At the r2SCAN level, ErPt2Si (erbium platinum silicide) (Pnma) (remark: 4f levels left out) shows an energy above the hull (EAH) of 0.0 meV/atom, a DOS at E_F of 0.35 per eV per atom, a γ_bare of 3.32 mJ/(mol K²), a ρ of 14.21 g/cm^3 and a ΔE_f with SOC of -1.244 eV per atom. At the r2SCAN level, Ba3EuF10 (barium europium fluoride) (P-1) shows an energy above the hull (EAH) of 12 meV/atom, a cohesive energy E_c of 5.06 eV per atom, a DOS at E_F of 0.35 per eV per atom, a γ_bare of 11.6 mJ/(mol K²) and a ρ of 5.39 g/cm^3.